ordered In₀.₅Al₀.₅Sb [P3m1]
functional: WC
harmonic mean of the directional hole effective masses: 0.085 m₀

K₂HF [P4/mmm]
functional: DFT (PBEsol)
harmonic mean of the directional hole effective masses: 1.168 m₀

Mg2SiO4 [Fd-3m], at 7.5 GPa
functional: revTPSS
remark: doubtful
harmonic mean of the directional hole effective masses: 2.920 m₀

AgScSe₂ [P3̄m1], +1.5% (0001) biaxial strain
functional: GLLB-SC
harmonic mean of the directional hole effective masses: 0.307 m₀

β-silicon carbide, P = 9 GPa
functional: DFT (PBEsol)
harmonic mean of the directional hole effective masses: 0.504 m₀
experiment: SiC (3C, F-43m) at ambient pressure: hole mass 0.45 m_e

indium(I) bromide [Cmcm]
functional: MS2
harmonic mean of the directional hole effective masses: 0.236 m₀

B2SbP [P-4m2]
functional: MS2
harmonic mean of the directional hole effective masses: 0.265 m₀
alloy formation enthalpy from the F4̄3m parent compounds BP and BSb: 143.2 meV/atom

YKTe₂ [R3̄m]
functional: LAK
harmonic mean of the directional hole effective masses: 0.397 m₀

ordered Sc₀.₁₂₅Al₀.₆₂₅In₀.₂₅N [P2/m]
functional: DFT (PBEsol)
remark: doubtful
harmonic mean of the directional hole effective masses: 0.644 m₀

disodium oxide [Fm3̄m]
functional: PBE+D3
remark: doubtful
harmonic mean of the directional hole effective masses: 4.952 m₀

cubic rubidium selenide, P = 1 GPa
functional: PBE+D3
remark: doubtful
harmonic mean of the directional hole effective masses: 2.209 m₀

Ag6AsPS6 [R3], +1.2% uniaxial strain along [0001]
functional: DFT (PBEsol)
harmonic mean of the directional hole effective masses: 0.520 m₀
total energy per atom referenced to zero strain: 0.078 meV/atom
axial stress under uniaxial loading (tensile positive): 0.127 GPa

Al₂GaBN₄ [I4̄2m], -0.8% (100) biaxial strain
functional: DFT-LDA
harmonic mean of the directional hole effective masses: 0.624 m₀

ordered Ga₀.₅Al₀.₅N [P3m1], +1% (112̄0) biaxial strain
functional: r2SCAN meta-GGA
harmonic mean of the directional hole effective masses: 0.615 m₀
total energy per atom referenced to zero strain: 2.777 meV/atom
mean in-plane stress σ∥ (positive = tensile): 4.211 GPa

AlGa3N4 [P-43m]
functional: DFT (PBEsol)
harmonic mean of the directional hole effective masses: 0.467 m₀
G_VRH: 108.0 GPa
E_Hill: 272.7 GPa
stiffness matrix element C11: 274.2 GPa
stiffness matrix element C12: 149.8 GPa

ordered Sr₀.₂₅Ca₀.₇₅Te [Pm3̄m]
functional: DFT (PBEsol)
harmonic mean of the directional hole effective masses: 0.304 m₀
G_VRH: 24.40 GPa
E_Hill: 60.62 GPa
Γ-point frequency of the computational cell's topmost phonon branch: 157.8 cm^-1
alloy formation enthalpy from the Fm3̄m parent compounds SrTe and CaTe: 16.25 meV/atom
polycrystalline Poisson's ratio ν (Hill average): 0.242

zinc-blende ZnTe, P = 1 GPa
functional: GLLB-SC
harmonic mean of the directional hole effective masses: 0.215 m₀
experiment: ZnTe (zincblende, F-43m) at ambient pressure: hole mass 0.65 m_e (300 K)

BN [F-43m], +3% biaxial strain in the (110) plane
functional: mBJ
harmonic mean of the directional hole effective masses: 0.578 m₀

K₂TeOF₄ [Cmcm]
functional: SCAN
remark: doubtful
harmonic mean of the directional hole effective masses: 6.449 m₀

ordered Ga₀.₇₅Al₀.₂₅P [R3m]
functional: DFT (PBEsol)
harmonic mean of the directional hole effective masses: 0.234 m₀
G_VRH: 51.30 GPa
E_Hill: 128.3 GPa
stiffness matrix element C11: 163.1 GPa
stiffness matrix element C12: 51.74 GPa

zinc-blende ZnO, (001) biaxial strain, ε∥ = +2%, ε⊥ = 0
functional: WC
harmonic mean of the directional hole effective masses: 0.296 m₀
total energy per atom referenced to zero strain: 8.490 meV/atom
mean in-plane stress σ∥ (positive = tensile): 5.618 GPa
experiment: unstrained ZnO (wurtzite, P63mc): hole mass 0.59 m_e

orthorhombic BTO, -1.5% (010) biaxial strain
functional: GLLB-SC
harmonic mean of the directional hole effective masses: 1.430 m₀

B3 aluminum antimonide
functional: PW91
harmonic mean of the directional hole effective masses: 0.179 m₀
experiment: hole mass 0.4 m_e (zincblende, 300 K)

rubidium azide [P4/mmm]
functional: DFT (PBEsol)
harmonic mean of the directional hole effective masses: 2.097 m₀
G_VRH: 5.57 GPa
E_Hill: 15.32 GPa
stiffness matrix element C11: 33.54 GPa
stiffness matrix element C12: 6.94 GPa

Cs2CO3 [P63/mcm]
functional: r2SCAN meta-GGA
harmonic mean of the directional hole effective masses: 2.134 m₀

scheelite-type silver perrhenate
functional: r2SCAN meta-GGA
remark: doubtful
harmonic mean of the directional hole effective masses: 2.236 m₀

defect chalcopyrite mercury thiogallate
functional: DFT (PBEsol)
harmonic mean of the directional hole effective masses: 0.379 m₀
G_VRH: 22.89 GPa
E_Hill: 57.94 GPa
stiffness matrix element C11: 59.30 GPa
stiffness matrix element C12: 27.57 GPa

ordered Mg₀.₅Cd₀.₅Se [P3m1]
functional: GLLB-SC
harmonic mean of the directional hole effective masses: 0.467 m₀

Zn₄CdMgO₆ [Cm]
functional: DFT (PBE)
harmonic mean of the directional hole effective masses: 0.505 m₀
alloy formation enthalpy from the Cmc21 parent compounds MgZn₂O₃ and CdZn₂O₃: 9.606 meV/atom

rock-salt potassium chloride
functional: r2SCAN+D3(BJ)
harmonic mean of the directional hole effective masses: 1.694 m₀

GaAgCs₂Cl₆ [P3̄m1], uniaxial strain ε = +1.6% along [0001]
functional: DFT (PBE)
remark: doubtful
harmonic mean of the directional hole effective masses: 4.629 m₀

AlBN₂ [P3m1], uniaxial strain ε = -2.25% along [11̄00]
functional: PBE+D4
harmonic mean of the directional hole effective masses: 0.851 m₀
total energy per atom referenced to zero strain: 4.889 meV/atom
axial stress under uniaxial loading (tensile positive): -8.679 GPa